BaZnSbF in P4/nmm
functional: PET-OMAD-S (machine-learned potential)
unit cell volume: 187.1 Å³
number of atoms in the cell: 8

HfPd2Si2 in I4/mmm
functional: r2SCAN meta-GGA
unit cell volume: 156.1 Å³
number of formula units Z: 2
volume per atom: 15.61 Å³

cadmium aluminum oxide (CdAl2O4) in Imma
functional: DFT (PBEsol)
unit cell volume (Z = 4): 295.9 Å³

Pt3Ag2Cu7 in P-4m2
functional: EAM (force field)
unit cell volume (12 atoms): 156.0 Å³

NaGdTiO4 in Pbcm
functional: r2SCAN meta-GGA
unit cell volume (28 atoms): 353.4 Å³

AlMoPO7 in P21/c
functional: r²SCAN+rVV10
unit cell volume (40 atoms): 480.0 Å³

YPdAuAg in F222
functional: r2SCAN meta-GGA
remark: doubtful: it relaxed to a cell whose proportions differ from the given one's by over 8%
unit cell volume (Z = 4): 303.3 Å³

In3Al2P5 in C2/m
functional: r2SCAN meta-GGA
unit cell volume: 377.7 Å³
number of formula units Z: 2

ZrTiPt2Si2 in P-4m2
functional: r2SCAN meta-GGA
unit cell volume: 107.6 Å³
number of formula units Z: 1
volume per atom: 17.93 Å³

BeGeSb2 in I-42d
functional: PET-OMat-S (machine-learned potential)
unit cell volume: 416.8 Å³
number of atoms in the cell: 16

Sc3SnC2 in P63/mmc
functional: r²SCAN+D3(BJ)
unit cell volume (12 atoms): 196.5 Å³

YIrGa in Pnma
functional: r2SCAN meta-GGA
unit cell volume (12 atoms): 227.5 Å³
volume per atom: 18.96 Å³